r²SCAN gives Ag7Ga3 (C2/m) a unit cell volume (20 atoms) of 338.0 Å³ and a volume per atom of 16.90 Å³.
MACE-MPA-0 (machine-learned potential) predicts that trigonal ZrSi3C2Ge2 (P3m1, no. 156) has a volume of the unit cell of 121.0 Å³, a number of atoms in the cell of 8 and a volume per atom of 15.13 Å³.
PBEsol+D3(BJ) predicts that tetragonal aluminum antimonide (I-4m2, no. 119) has a conventional cell volume of 86.67 Å³, a number of formula units Z of 2 and a volume per atom of 21.67 Å³.
PBE predicts that rhombohedral Tm3Co4Ni3B2 (R3m, no. 160) has a unit cell volume (hexagonal axes, 36 atoms) of 462.6 Å³.
r²SCAN predicts that monoclinic CdZn2Te3 (Cc, no. 9) has a unit cell volume (Z = 4) of 735.1 Å³.
r²SCAN gives orthorhombic Y3Sn4 (Cmcm, no. 63) a cell volume of 767.8 Å³, a number of atoms in the cell of 28 and a volume per atom of 27.42 Å³.
r²SCAN+rVV10 predicts that Li2ZnSiTe2Se2 (Pc) has a volume of the conventional unit cell of 405.1 Å³ and a number of atoms in the cell of 16.
EAM (force field) predicts that L12 Zr3Al has a unit-cell volume of 89.51 Å³ and a number of atoms in the cell of 4.
MACE-MPA-0 (machine-learned potential) gives rock-salt HfC (Fm-3m) a conventional cell volume of 100.6 Å³ and a number of atoms in the cell of 8.
r²SCAN predicts that ScZr5ZnSb (Immm) has a unit-cell volume (Z = 2) of 340.0 Å³ and a volume per atom of 21.25 Å³.
optB88-vdW predicts that infinite-layer SrCuO2 (P4/mmm, no. 123) has a volume of the unit cell (4 atoms) of 53.69 Å³.
PBE gives double perovskite Cs2NaScBr6 a cell volume V (Z = 4) of 1443 Å³.